Simulation summary

r2SCAN+rVV10 shifted to the HSE06 gap gives monoclinic Tl2PbNpS4 (P2/m) a calculated blueshift of the absorption onset from the bandgap of 0.60 eV, a direct absorption onset at α = 10 μm⁻¹ of 2.86 eV, an α_direct at λ = 589 nm of 3.8 per μm and a η_max of an ideal 0.5 μm thick solar cell (direct transitions only) of 16.6 %.

r2SCAN+rVV10 shifted to the HSE06 gap predicts that triclinic C13H13N5O6 (P-1) has a calculated blueshift of the absorption onset from the bandgap of 0.05 eV, a direct absorption onset at α = 10 μm⁻¹ of 3.12 eV, an α_direct at λ = 589 nm of 0.00 per μm and a η_max of an ideal 0.5 μm thick solar cell (direct transitions only) of 2.7 %.

r2SCAN+U shifted to the HSE06 gap predicts that monoclinic Mn3NbO8 (Cc) has a calculated blueshift of the absorption onset from the bandgap of 0.11 eV, a direct absorption onset at α = 10 μm⁻¹ of 3.71 eV, an α_direct at λ = 589 nm of 0.00 per μm and a η_max of an ideal 0.5 μm thick solar cell (direct transitions only) of 13.4 %.

r2SCAN+rVV10 shifted to the HSE06 gap gives trigonal CsCuCdCl6 (P312) a calculated blueshift of the absorption onset from the bandgap of 0.07 eV, a direct absorption onset at α = 10 μm⁻¹ of 1.97 eV, an α_direct at λ = 589 nm of 3.4 per μm and a η_max of an ideal 0.5 μm thick solar cell (direct transitions only) of 24.3 %.